| formula | symmetry | method | D(EF) [per eV per atom] |
|---|---|---|---|
| Rh2VGe | Pmmn | r2SCAN meta-GGA | 0.66 |
| Ta5Te8 | C2/m | r²SCAN+rVV10 | 0.38 |